Computed values

MnFe2Co [I4/mmm] was studied in r2SCAN with spin–orbit coupling, where its orbital moments (spins along c, Co) equals 0.061 μB and its orbital moments (spins along a, Co) equals 0.058 μB.
Within r2SCAN with HSE06 band edges, a Ba antisite on the Sn site (BaSn) in Ba3Sn2O7 [I4/mmm] (remark: further charges may be stable) is found to have a zero phonon line (electron capture at charge -1) of 1.61 eV, a relaxation energy (electron capture at charge -1) of 0.69 eV, a mean phonon energy (electron capture at charge -1) of 46 meV, a lower bound on the Huang Rhys factor (electron capture at charge -1) of 15.0, a classical barrier to nonradiative capture (electron capture at charge -1) of 0.31 eV and an emission peak if radiative (electron capture at charge -1) of 0.92 eV.